DFT results

[r²SCAN] Hf2TlC MAX phase: unit cell volume = 142.0 Å³, number of formula units Z = 2
[GGA-PBEsol] MnPt3 (P4/mmm) (remark: not the ground state): volume of the conventional unit cell (4 atoms) = 58.22 Å³, volume per atom = 14.55 Å³
[PET-OMAD-S+D3(BJ) (machine-learned potential)] LuScTe2BrCl (Pmm2): cell volume V = 169.8 Å³, number of atoms in the cell = 6
[r²SCAN+rVV10] CaInLiS3 (C2/m): unit cell volume (24 atoms) = 477.2 Å³, volume per atom = 19.89 Å³
[r²SCAN+U] K2MnBr2F2 (I4/mmm): unit-cell volume (14 atoms) = 312.5 Å³, volume per atom = 22.32 Å³
[RPBE] bcc iron: cell volume V = 23.42 Å³, number of atoms in the cell = 2, volume per atom = 11.71 Å³
[r²SCAN] Mn3FeAl4 (P4/mmm): unit cell volume = 109.0 Å³, number of atoms in the cell = 8
[HSE] NbRuPd (P63/mmc): unit cell volume (6 atoms) = 91.04 Å³, volume per atom = 15.17 Å³
[SevenNet-0 (machine-learned potential)] dicobalt silicide (Co2Si) (P63/mmc): conventional cell volume = 63.84 Å³, number of atoms in the cell = 6, volume per atom = 10.64 Å³
[GGA-PBEsol] ScInPbI6 (P312): conventional cell volume = 375.0 Å³, number of atoms in the cell = 9, volume per atom = 41.67 Å³
[PET-OMAD-S (machine-learned potential)] Ti2ZnSb3 (P-4m2): cell volume V (6 atoms) = 117.3 Å³
[r²SCAN] NaNCO (R3m): volume of the unit cell (hexagonal axes, 12 atoms) = 165.5 Å³
[GGA-PBEsol] Pb2SnTiO6 (Fm-3m): cell volume V (Z = 4) = 511.4 Å³, volume per atom = 12.78 Å³
[GGA-PBEsol] SrPdF6 (Fm-3m): cell volume (32 atoms) = 629.1 Å³
[r²SCAN+D3(BJ)] hafnium disulphide (HfS2) (P63mc) (remark: doubtful): unit cell volume = 134.6 Å³, number of atoms in the cell = 6
[r²SCAN] Mn3CN (C2/m): volume of the conventional unit cell = 205.4 Å³, number of atoms in the cell = 20
[SevenNet-0+D3(BJ) (machine-learned potential)] aurous sulfide (Au2S) (Pn-3m): volume of the unit cell = 146.0 Å³, number of formula units Z = 2
[GGA-PBEsol] MgLa2Ir3Ga4 (P-4m2): cell volume V = 191.3 Å³, number of atoms in the cell = 10
[GGA-PBEsol] sodium tetrathiotantalate (Na3TaS4) (I-42m): unit-cell volume = 446.2 Å³, number of atoms in the cell = 16
[rev-vdW-DF2] SnGeO3 (C2/m): volume of the unit cell (Z = 4) = 275.3 Å³, volume per atom = 13.76 Å³
[PBE+D3(BJ)] Zr2S3Se (P3m1): cell volume V = 133.8 Å³, number of formula units Z = 1, volume per atom = 22.30 Å³
[PBE+D3] N2S6O3 (P1): cell volume (11 atoms) = 218.7 Å³, volume per atom = 19.88 Å³
[r²SCAN] PdAuSb4 (Amm2): conventional cell volume = 303.8 Å³, number of atoms in the cell = 12
[GGA-PBE] periclase (magnesia): unit cell volume = 78.62 Å³, number of atoms in the cell = 8